{"formula": "orthorhombic Ca3Ga2Pt2", "sg": "No. 57", "xc": "r2SCAN", "unit cell volume [Å³]": 625.2, "number of formula units Z": 4}
{"formula": "rhombohedral Cr8FeS16Zn3", "sg": "No. 160", "xc": "r2SCAN", "unit cell volume (hexagonal axes, Z = 3) [Å³]": 1495, "volume per atom [Å³]": 17.80}
{"formula": "Pb5SSe4", "sg": "I4/m", "xc": "PET-OMat-S (machine-learned potential)", "unit cell volume [Å³]": 588.7, "number of formula units Z": 2, "volume per atom [Å³]": 29.43}
{"formula": "tetragonal FP2RbW", "sg": "No. 123", "xc": "optB86b-vdW", "unit cell volume [Å³]": 99.87, "number of formula units Z": 1, "volume per atom [Å³]": 19.97}
{"formula": "hexagonal BaLiP", "sg": "No. 194", "xc": "r2SCAN", "unit cell volume (6 atoms) [Å³]": 153.6}
{"formula": "Zr2RuCd", "sg": "P4/mmm", "xc": "r2SCAN", "unit cell volume [Å³]": 77.96, "number of atoms in the cell": 4}
{"formula": "hexagonal CoGeTi", "sg": "No. 189", "xc": "r2SCAN", "remark": "doubtful: it relaxed to a cell whose proportions differ from the given one's by over 8%", "unit cell volume [Å³]": 124.4, "number of formula units Z": 3, "volume per atom [Å³]": 13.82}
{"formula": "monoclinic Cd4Pd2Y3", "sg": "No. 12", "xc": "r2SCAN", "unit cell volume [Å³]": 411.8, "number of formula units Z": 2}
{"formula": "kesterite Ag2CdSe4Sn", "xc": "r2SCAN+rVV10", "unit cell volume (16 atoms) [Å³]": 441.1, "volume per atom [Å³]": 27.57}
{"formula": "trigonal dicopper telluride", "sg": "No. 164", "xc": "r2SCAN+rVV10", "unit cell volume (Z = 2) [Å³]": 112.1, "volume per atom [Å³]": 18.69}
{"formula": "rhombohedral ordered K0.5Li1.5S", "sg": "No. 166", "xc": "r2SCAN", "unit cell volume (hexagonal axes) [Å³]": 332.9, "number of atoms in the cell": 18}
{"formula": "FrKNaP", "sg": "P-3m1", "xc": "r2SCAN", "unit cell volume [Å³]": 304.6, "number of atoms in the cell": 8}
{"formula": "rhombohedral CMgSc2", "sg": "No. 166", "xc": "MS2", "unit cell volume (hexagonal axes, Z = 3) [Å³]": 231.9}
{"formula": "orthorhombic Ga2Mg5Ti", "sg": "No. 21", "xc": "HSE06", "unit cell volume [Å³]": 313.7, "number of formula units Z": 2}
{"formula": "tetragonal CuH3K", "sg": "No. 139", "xc": "vdW-DF2", "unit cell volume [Å³]": 275.3, "number of atoms in the cell": 20, "volume per atom [Å³]": 13.76}
{"formula": "tetragonal NV2Zr", "sg": "No. 129", "xc": "PBEsol", "unit cell volume (8 atoms) [Å³]": 102.1}
{"formula": "Ca6Sc2Cu5Au3", "sg": "I4mm", "xc": "SevenNet-0 (machine-learned potential)", "unit cell volume [Å³]": 695.8, "number of formula units Z": 2, "volume per atom [Å³]": 21.74}
{"formula": "tetragonal TaW7", "sg": "No. 115", "xc": "PBEsol", "unit cell volume (8 atoms) [Å³]": 129.2}
{"formula": "tetragonal BeCu2Zn", "sg": "No. 123", "xc": "r2SCAN", "unit cell volume [Å³]": 43.92, "number of atoms in the cell": 4, "volume per atom [Å³]": 10.98}
{"formula": "Ir2Cu2Pd", "sg": "C2/m", "xc": "HSE06", "unit cell volume [Å³]": 135.0, "number of atoms in the cell": 10, "volume per atom [Å³]": 13.50}
{"formula": "LiBaScSb2", "sg": "I-4m2", "xc": "LDA", "unit cell volume [Å³]": 279.8, "number of atoms in the cell": 10}
{"formula": "scheelite strontium tungsten oxide", "sg": "No. 88", "xc": "HSE06", "unit cell volume [Å³]": 357.6, "number of atoms in the cell": 24, "volume per atom [Å³]": 14.90}
{"formula": "monoclinic Cu2LiSSe3V", "sg": "No. 8", "xc": "PBEsol", "unit cell volume (16 atoms) [Å³]": 359.3}
{"formula": "cubic NNi2Zr4", "sg": "No. 227", "xc": "r2SCAN", "unit cell volume (Z = 16) [Å³]": 1809}
{"formula": "tetragonal Co2SnZr2", "sg": "No. 127", "xc": "PBEsol", "unit cell volume [Å³]": 163.8, "number of formula units Z": 2}
{"formula": "tetragonal CsNa2PS4", "sg": "No. 121", "xc": "r2SCAN", "unit cell volume (16 atoms) [Å³]": 437.1}
{"formula": "monoclinic AlGaIn2S2Te2", "sg": "No. 6", "xc": "PBEsol", "unit cell volume [Å³]": 202.2, "number of formula units Z": 1}
{"formula": "TaN", "sg": "P63/mmc", "xc": "MACE-MPA-0 (machine-learned potential)", "unit cell volume (Z = 2) [Å³]": 43.08, "volume per atom [Å³]": 10.77}
{"formula": "trigonal AlB3C16Hg2N16", "sg": "No. 156", "xc": "HSE06+D3", "unit cell volume [Å³]": 666.5, "number of formula units Z": 1}
{"formula": "cubic GaIr2Mg", "sg": "No. 225", "xc": "r2SCAN", "unit cell volume (Z = 4) [Å³]": 224.8}
{"formula": "hexagonal CuSnTi", "sg": "No. 186", "xc": "r2SCAN", "unit cell volume [Å³]": 100.7, "number of formula units Z": 2}
{"formula": "trigonal AlAs2In5P4", "sg": "No. 156", "xc": "r2SCAN+D3(BJ)", "unit cell volume [Å³]": 304.2, "number of formula units Z": 1, "volume per atom [Å³]": 25.35}